MgPbP₂ (I4̄2d) by GAM => lowest q = 0 optical phonon frequency ν_opt (minus sign if imaginary) 68.49 cm-1
Cs₂MoOF₅ (I4mm) by HSE => lowest q = 0 optical phonon frequency ν_opt (minus sign if imaginary) 23.54 cm-1
MgCdInBi (Pmmm) by vdW-DF-C09 => lowest q = 0 optical phonon frequency ν_opt (minus sign if imaginary) 14.20 cm-1
Ba₄Hg₂BiAsSb₂ (Pm) by GGA-PBEsol => lowest q = 0 optical phonon frequency ν_opt (minus sign if imaginary) 34.78 cm-1
PbBr₂ (Fm3̄m) by HSE => lowest q = 0 optical phonon frequency ν_opt (minus sign if imaginary) 41.57 cm-1
WTi2C2Si (P63/mmc) by GGA-PBEsol => lowest q = 0 optical phonon frequency ν_opt (minus sign if imaginary) 65.49 cm-1, ρph(300 K) in the ab plane 23.05 μΩ·cm, c-axis electron-phonon resistivity at 300 K 29.38 μΩ·cm, λ 0.685, average distance an electron travels between collisions at 300 K 4.652 nm
MgIn2GeN4 (I-42m), -1.5% biaxial strain in the (100) plane, other dimensions held by HSE => lowest q = 0 optical phonon frequency ν_opt (minus sign if imaginary) 148.2 cm-1
In4Sb3Bi (P-43m), +3% biaxial strain in the (001) plane by MACE-MPA-0 (machine-learned potential) => lowest q = 0 optical phonon frequency ν_opt (minus sign if imaginary) 39.85 cm-1
monoclinic Ag₂CO₃, biaxially strained by -1.5% in the (010) plane by GGA-PBEsol => lowest q = 0 optical phonon frequency ν_opt (minus sign if imaginary) 19.02 cm-1
Ir2Mg3 (P-3m1) by HSE => lowest q = 0 optical phonon frequency ν_opt (minus sign if imaginary) 92.56 cm-1
ordered Ba₀.₅Ca₀.₅S (R3̄m), +1.6% biaxial strain in (0001), no Poisson relaxation by HSE => lowest q = 0 optical phonon frequency ν_opt (minus sign if imaginary) 99.75 cm-1
Ca3AgAl3Sn2 (P-62m) by GGA-PBEsol => lowest q = 0 optical phonon frequency ν_opt (minus sign if imaginary) 76.50 cm-1, ρph(300 K) in the ab plane 32.80 μΩ·cm, c-axis electron-phonon resistivity at 300 K 31.86 μΩ·cm, λ 0.267, average distance an electron travels between collisions at 300 K 11.31 nm
SrPb₂F₆ (Immm) by GGA-PBEsol => lowest q = 0 optical phonon frequency ν_opt (minus sign if imaginary) 54.64 cm-1, average electronic part of the relative permittivity 3.025, n∞ (orientational average) 1.739
Ti3Co4Zn (R-3m) by MACE-MPA-0 (machine-learned potential) => lowest q = 0 optical phonon frequency ν_opt (minus sign if imaginary) 128.4 cm-1
ordered Mg₀.₂₅Hg₀.₅Zn₀.₂₅Te (R3m) by GGA-PBEsol => lowest q = 0 optical phonon frequency ν_opt (minus sign if imaginary) 18.80 cm-1
Mg₂BN₂I (C2/c) by B3LYP => lowest q = 0 optical phonon frequency ν_opt (minus sign if imaginary) 64.01 cm-1